DFT-PBEsol gives trigonal YLuO3 (P-3m1) a unit cell volume of 127.0 Å³ and a number of formula units Z of 2. DFT (r2SCAN) predicts that Ag20Bi3TcOF31 (Cm) has a unit cell volume of 1644 Å³ and a number of atoms in the cell of 112. HSEsol gives orthorhombic Hf4Mo (Fmmm) a volume of the unit cell of 407.8 Å³ and a number of formula units Z of 4. DFT-PBEsol predicts that monoclinic Mg2Zn2SnSiO8 (C2/m) has a unit-cell volume of 295.3 Å³ and a number of formula units Z of 2. r2SCAN+rVV10 gives orthorhombic barium hexafluorozirconate (BaZrF6) (Cmme) a unit cell volume (Z = 4) of 468.5 Å³. Stillinger-Weber (force field) predicts that trigonal ordered ZnS0.5Se0.5 (P3m1) has a volume of the conventional unit cell of 256.3 Å³ and a number of atoms in the cell of 12. EAM (force field) gives fluorite-type Al2Cu (Fm-3m) a cell volume of 182.1 Å³ and a number of formula units Z of 4. DFT (r2SCAN) predicts that Co3Ni13 (Amm2) has a unit cell volume of 337.9 Å³, a number of formula units Z of 2 and a volume per atom of 10.56 Å³. PET-OMat-S (machine-learned potential) gives Ti3Pd2PtGe2Si (Amm2) a unit cell volume of 279.6 Å³ and a number of atoms in the cell of 18. DFT (r2SCAN) gives orthorhombic RbV16S4 (Cmmm) a unit cell volume of 658.1 Å³, a number of formula units Z of 2 and a volume per atom of 15.67 Å³. DFT (r2SCAN) predicts that tetragonal LaMg4Cu2 (P4_2/mnm) has a cell volume of 295.0 Å³, a number of atoms in the cell of 14 and a volume per atom of 21.07 Å³. DFT (r2SCAN) gives cubic CuHg (Pm-3m) a unit cell volume (Z = 1) of 32.30 Å³ and a volume per atom of 16.15 Å³.